Nb2Te (No. 123) was studied in a sum over the Fermi surface (r²SCAN on LDA's structure, without spin-orbit coupling), where its resistivity times mean free path, along the worst axis equals 106.5 10⁻¹⁶ Ω m² and its spin polarisation of the current, negative for the minority spin equals 0.0 %.